DFT results

With HSEsol, we obtain for CrB-type YGe [#63] a unit cell volume of 176.3 Å³ and a number of atoms in the cell of 8. With PET-MAD-S 1.6+D3(BJ) (machine-learned potential), we obtain for WMo3S4Se4 [#156] a conventional cell volume of 230.2 Å³ and a number of formula units Z of 1. Calculations on Sr2ScVO6 [#225] with r²SCAN yield a unit-cell volume of 488.8 Å³ and a number of formula units Z of 4. With r²SCAN, we obtain for VWNbRu [F-43m] a unit-cell volume of 241.4 Å³, a number of formula units Z of 4 and a volume per atom of 15.09 Å³.